| Crystal | Symmetry | Theory | Distance to the convex hull [meV atom⁻¹] | Energy of cohesion [eV/atom] | Electronic density of states at the Fermi level N(E_F) [per eV per atom] | Sommerfeld parameter γ from the bare DOS at E_F [mJ/(mol K²)] | Density ρ [g/cm3] |
|---|---|---|---|---|---|---|---|
| MnPd12Ga3 | P4/mmm | r2SCAN | 45 | 4.24 | 0.76 | 28.8 | 10.89 |